Computed values

formula & space group & system & theory & remark & electronic specific heat coefficient [mJ/(mol K²)] & lab value \\
\hline
orthorhombic V$_{3}$Rh$_{3}$Co$_{2}$ & Immm & at 12 GPa & PBEsol+DMFT & - & 33.512 & - \\
Y2CoNi3Si2Ge2 & I212121 & - & PBEsol+DMFT & - & 21.01 & - \\
tetragonal LaRu$_{2}$GeP & I4mm & +2% biaxial strain parallel to (001), zero out-of-plane strain & PBEsol+DMFT & - & 5.005 & - \\
tetragonal La$_{2}$Ni$_{3}$ZnSb$_{4}$ & P$\bar{4}$m2 & - & PBEsol+DMFT & - & 10.35 & - \\
tetragonal Li$_{2}$CuNi$_{5}$ & I4/mmm & - & PBEsol+DMFT & - & 59.896 & - \\
Ti2Al5 & C2/m & - & PBEsol+DMFT & - & 11.970 & - \\
PrNi5 & P6/mmm & +2.4% biaxial strain in the (0001) plane, other dimensions held & PBEsol+DMFT & - & 40.518 & unstrained PrNi5 (hexagonal, P6/mmm): Sommerfeld coefficient 40.02 mJ/(mol K²) \\
tetragonal MoSi$_{2}$C$_{3}$ & I$\bar{4}$m2 & - & PBEsol+DMFT & - & 10.338 & - \\
tetragonal CoPdSi & P4/nmm & (100) facet, 10.5-Å-thick slab & PBEsol+DMFT & - & 11.706 & - \\
Co2PtPd & Pmmm & on the lattice of Co2PtCu & PBEsol+DMFT & - & 62.68 & - \\
rhombohedral Ru$_{2}$Te$_{3}$ & R$\bar{3}$ & - & PBEsol+DMFT & - & 9.350 & - \\
tetragonal Y$_{2}$FeAl$_{5}$Ga & I4mm & - & PBEsol+DMFT & - & 24.480 & - \\
monoclinic AgCuSe$_{2}$ & P2$_{1}$/c & - & PBEsol+DMFT & - & 3.216 & - \\
Y2CoNi3Si4 & P-4m2 & +1% biaxial strain in the (100) plane & PBEsol+DMFT & - & 21.90 & - \\
orthorhombic CoPt$_{2}$Ni$_{5}$ & Cmmm & - & PBEsol+DMFT & - & 114.40 & - \\
VSb2 & I4/mcm & -3% biaxial strain in the (110) plane & PBEsol+DMFT & - & 8.586 & - \\
monoclinic HfRh & P2$_{1}$/m & - & PBEsol+DMFT & - & 2.632 & HfRh (phase not stated): Sommerfeld coefficient 2.5 mJ/(mol K²) (annealed 2 h at 1300 C, low-temperature specific heat) \\
monoclinic NiAg$_{2}$ & C2/m & at 16 GPa & PBEsol+DMFT & - & 7.713 & - \\
TaRu5Si4 & P4/mmm & - & PBEsol+DMFT & - & 8.59 & - \\
tetragonal MnFeSi$_{2}$ & P4/mmm & - & PBEsol+DMFT & - & 10.448 & - \\
monoclinic NiFe$_{2}$Se$_{4}$ & C2/m & (001) facet, 10.4-Å-thick slab & PBEsol+DMFT & - & 45.955 & - \\
monoclinic C$_{16}$H$_{24}$I$_{4}$CuN$_{2}$ & C2 & - & PBEsol+DMFT & doubtful: the run may have ended in a false, metastable or unconverged electronic or spin state & 39.62 & - \\
trigonal TiPt$_{2}$S$_{2}$Se$_{4}$ & P3m1 & at 4 GPa & PBEsol+DMFT & - & 6.435 & - \\
orthorhombic In$_{4}$Co & Ibam & - & PBEsol+DMFT & - & 6.015 & - \\